Calculated properties

At the r2SCAN+U level, BaVO(H2PO4)(PO4)·H2O in P21/c shows a volume of the conventional unit cell (72 atoms) of 776.9 Å³.

According to PET-MAD-S 1.6+D3(BJ) (machine-learned potential), rhombohedral GaAlO₃ in No. 148 has a volume of the conventional unit cell (hexagonal axes) of 270.2 Å³ and a number of formula units Z of 6.

At the PBEsol level, rhombohedral CaLaNO in No. 160 shows a volume of the conventional unit cell (hexagonal axes) of 194.3 Å³ and a number of atoms in the cell of 12.

At the r2SCAN level, MgPb2ZnTe4 in I-4 shows a volume of the conventional unit cell (16 atoms) of 613.9 Å³.

At the r2SCAN level, orthorhombic Y₂TaCo₂ in No. 71 shows a volume of the conventional unit cell (10 atoms) of 191.9 Å³ and a volume per atom of 19.19 Å³.

At the r2SCAN level, tetragonal GdRh₂SiB in No. 107 shows a volume of the conventional unit cell (Z = 2) of 148.2 Å³ and a volume per atom of 14.82 Å³.

According to HSEsol, orthorhombic Y₄Al₅Zn in No. 38 has a volume of the conventional unit cell (20 atoms) of 436.0 Å³.

At the r2SCAN level, tetragonal TlS in I4/mcm shows a volume of the conventional unit cell (Z = 8) of 428.0 Å³ and a volume per atom of 26.75 Å³.

According to r2SCAN, Zr2N in P-3m1 has a volume of the conventional unit cell (Z = 1) of 49.27 Å³.

At the r2SCAN level, tetragonal Ta₂V₂NbCr₇Mo₄ in No. 121 shows a volume of the conventional unit cell (Z = 2) of 445.4 Å³.

According to PBEsol, TlPtBiO6 in P312 has a volume of the conventional unit cell of 119.1 Å³ and a number of atoms in the cell of 9.

According to r2SCAN, Cs5Ge3 in P-4b2 has a volume of the conventional unit cell of 4254 Å³, a number of atoms in the cell of 64 and a volume per atom of 66.47 Å³.

According to HSE06, monoclinic InAl₃P₃As in No. 6 has a volume of the conventional unit cell (8 atoms) of 177.9 Å³.

At the PBEsol level, trigonal Ca₃In₃Si₂TaO₁₄ in No. 150 shows a volume of the conventional unit cell (23 atoms) of 310.7 Å³.

At the PBE level, orthorhombic TaNbN₂ in No. 44 shows a volume of the conventional unit cell of 87.69 Å³ and a number of formula units Z of 2.

According to r2SCAN, tetragonal Cu₄Si₅O₁₂ in No. 82 has a volume of the conventional unit cell of 980.7 Å³ and a number of atoms in the cell of 42.